cubic Al(110) on orthorhombic PbZrO3(001); r2SCAN+rVV10 (remark: this method failed a lab check: work of separation); interface separation energy 1.38 J m-2
BrH2K3 [P-3m1, no. 164]; r2SCAN+rVV10 shifted to the HSE06 gap; E_onset (direct absorption, α = 1/μm) 4.86 eV; calculated energy difference ΔE (absorption onset minus band gap) 0.08 eV; E_onset (direct absorption, α = 10/μm) 4.94 eV; direct-transition absorption coefficient α(589 nm) 0.00 per μm; ideal PCE at 0.5 μm absorber thickness (direct transitions only) 0.0 %
ZnSeO3 (zinc selenite) [Pnma, no. 62], Li interstitial (Li_i), defect formation energy minimized over growth conditions; r2SCAN with HSE06 band edges (remark: further charges may be stable); charge-state +1 formation energy (EF at the VB maximum) 0.09 eV
Ag2MgS4Sn [P-42m, no. 111]; r2SCAN shifted to the HSE06 gap; calculated energy difference ΔE (absorption onset minus band gap) 0.03 eV; E_onset (direct absorption, α = 10/μm) 2.71 eV; direct-transition absorption coefficient α(589 nm) 3.7 per μm; ideal PCE at 0.5 μm absorber thickness (direct transitions only) 28.6 %